First-principles data

r²SCAN+SOC predicts that a neutral lithium interstitial defect (Liᵢ) in tetragonal AsPSc₂ [P4/mmm, no. 123] (supercell size: 32 atoms) has a density of states within about 0.4 eV of the Fermi energy of 0.142 states/eV per atom.

DFT-LDA predicts that a neutral vacancy on the molybdenum sublattice (V(Mo)) in tetragonal Al₂MoW [P4mm, no. 99] (supercell size: 32 atoms) has a density of states within about 0.4 eV of the Fermi energy of 0.513 states/eV per atom.

optB88-vdW predicts that Sc3CuZn3Si2 [P31m] has a density of states within about 0.4 eV of the Fermi energy of 0.331 states/eV per atom.

r2SCAN meta-GGA gives hexagonal Cd₃La₂Zn [P6̄m2, no. 187] a density of states within about 0.4 eV of the Fermi energy of 0.759 states/eV per atom, a largest normal-mode wavenumber at the simulation cell's Brillouin-zone center of 145.3 cm^-1 and a LaCd₂–LaZn₂ mixing energy (P6/mmm endmembers as reference) of 21.51 meV/atom.

MS-B86bl gives Ir5Pt [P4/mmm] a density of states within about 0.4 eV of the Fermi energy of 0.996 states/eV per atom.

DFT (PBEsol) predicts that a neutral vacancy on the silicon sublattice (V(Si)) (next to 2 Mo, 5 Si and 3 W) in monoclinic GeMo₂Si₇W₂ [Cm, no. 8] (supercell size: 36 atoms) has a density of states within about 0.4 eV of the Fermi energy of 0.320 states/eV per atom.

DFT (PBEsol) gives a neutral V vacancy (site 1 of 2) in V2HfTa2C5 [R3m] (40-atom cell) a density of states within about 0.4 eV of the Fermi energy of 0.350 states/eV per atom.

BEEF-vdW predicts that a neutral germanium antisite on the palladium site (Ge(Pd)) (4-fold site) in tetragonal CaGaGePd₂ [P4/nmm, no. 129] (supercell size: 30 atoms) has a density of states within about 0.4 eV of the Fermi energy of 0.486 states/eV per atom.

rVV10 gives monoclinic MnO₄Rh [P2₁, no. 4] a density of states within about 0.4 eV of the Fermi energy of 0.500 states/eV per atom, a spin polarization P close to the Fermi level of 42.77 % and a maximum local spin moment of 2.537 μB.

BEEF-vdW predicts that hexagonal Co₃GeTi₂ [P6₃/mmc, no. 194] (lattice fixed to that of Hf₂Co₃Ge) has a density of states within about 0.4 eV of the Fermi energy of 1.312 states/eV per atom.

r2SCAN meta-GGA predicts that a neutral palladium antisite on the iridium site (Pd(Ir)) in tetragonal Ir₂PdTi₃ [P4/mmm, no. 123] (supercell size: 24 atoms) has a density of states within about 0.4 eV of the Fermi energy of 0.990 states/eV per atom.

r2SCAN meta-GGA predicts that cubic Rh₇Sn [Fm3̄m, no. 225] has a density of states within about 0.4 eV of the Fermi energy of 1.046 states/eV per atom.

OFR2 gives Ca3Pt7Al2 [C2/m] a density of states within about 0.4 eV of the Fermi energy of 0.431 states/eV per atom.

DFT (PBEsol) gives a gallium-on-germanium substitution (Ga(Ge)) in cubic Ge₁₂Pt₄Sr [Im3̄, no. 204] (substitution level 1/24) a density of states within about 0.4 eV of the Fermi energy of 0.469 states/eV per atom.

HISS predicts that tetragonal GeMg₄Mn₄Si₃ [I4mm, no. 107] (uniaxial strain ε = +0.5% along [110]) (remark: not the ground state) has a density of states within about 0.4 eV of the Fermi energy of 0.235 states/eV per atom, a spin polarization P close to the Fermi level of -16.80 % and a maximum local spin moment of 4.352 μB.

DFT (PBEsol) predicts that monoclinic BCa₃Ir₂ [C2/c, no. 15] has a density of states within about 0.4 eV of the Fermi energy of 0.451 states/eV per atom.

r²SCAN+SOC gives tetragonal CaGe₂IrPt [P4/nmm, no. 129] a density of states within about 0.4 eV of the Fermi energy of 0.355 states/eV per atom.

DFT (PBEsol) predicts that orthorhombic Mn₄V₃W [Pmmm, no. 47] has a density of states within about 0.4 eV of the Fermi energy of 0.764 states/eV per atom.

DFT-LDA predicts that monoclinic Al₅CoNiTi₄ [Pm, no. 6] (biaxially strained by -1% in the (010) plane) has a density of states within about 0.4 eV of the Fermi energy of 0.617 states/eV per atom.

r²SCAN+rVV10 predicts that Ge substituting for Si in Fe2Al3Si [Fd-3m] (1 in 4) has a density of states within about 0.4 eV of the Fermi energy of 0.539 states/eV per atom.

r2SCAN meta-GGA gives rock salt indium phosphide (remark: doubtful) a density of states within about 0.4 eV of the Fermi energy of 0.491 states/eV per atom.

HSE06+D3(BJ) gives rhombohedral PdPt₃Se₈ [R3̄m, no. 166] (lattice fixed to that of Pt₃PdS₈) a density of states within about 0.4 eV of the Fermi energy of 0.146 states/eV per atom.

DFT (PBEsol) gives a neutral In vacancy in MgIn2Ga9 [P4/mmm] (24-atom cell) a density of states within about 0.4 eV of the Fermi energy of 0.398 states/eV per atom.

HSE06 hybrid DFT predicts that monoclinic AsIn₈N₇ [Pm, no. 6] has a density of states within about 0.4 eV of the Fermi energy of 0.043 states/eV per atom.

r2SCAN meta-GGA gives ScNbC2 [P63/mmc] a density of states within about 0.4 eV of the Fermi energy of 0.252 states/eV per atom.

DFT-LDA predicts that tetragonal As₄Ca₂Ni₃ [P4mm, no. 99] has a density of states within about 0.4 eV of the Fermi energy of 0.562 states/eV per atom.

SOGGA11 predicts that a neutral Co-on-Zr antisite in ZrCo3Si2 [P6/mmm] (36-atom cell) has a density of states within about 0.4 eV of the Fermi energy of 0.744 states/eV per atom, a spin polarization P close to the Fermi level of -9.89 %, a total magnetic moment per cell of 1.676 μB and a maximum local spin moment of 1.459 μB.

r2SCAN meta-GGA gives Ca substituting for Ba in BaLaTe2 [R3m] (1 in 7) a density of states within about 0.4 eV of the Fermi energy of 0.520 states/eV per atom.

OFR2 predicts that tetragonal Al₄Co₅NiTi₂ [I4/mmm, no. 139] has a density of states within about 0.4 eV of the Fermi energy of 0.687 states/eV per atom.

DFT-LDA gives trigonal CGe₃Si₂ [P3m1, no. 156] (biaxially strained by +2% in the (101̄0) plane) a density of states within about 0.4 eV of the Fermi energy of 0.157 states/eV per atom.

WC predicts that NbRh2Pd [P4/mmm] has a density of states within about 0.4 eV of the Fermi energy of 0.664 states/eV per atom.

HSE06 hybrid DFT predicts that tetragonal Ba₂Cu₃MgSb₄ [P4̄m2, no. 115] has a density of states within about 0.4 eV of the Fermi energy of 0.102 states/eV per atom.